At the r²SCAN level, ordered AuIn<sub>0.8</sub>Al<sub>0.2</sub> (space group P1) shows a field gradient Vzz (Al) of 1.79 ×10²¹ V/m², a field gradient's asymmetry (Al) of 0.86, a quadrupole coupling size (Al) of 6.33 MHz and a highest NQR line (Al) of 1.71 MHz. According to r²SCAN, PdRu<sub>4</sub>Zr<sub>5</sub> (space group P4/mmm) has a field gradient Vzz (Pd) of -2.56 ×10²¹ V/m², a field gradient's asymmetry (Pd) of 0.00, a quadrupole coupling size (Pd) of 40.9 MHz and a highest NQR line (Pd) of 12.3 MHz.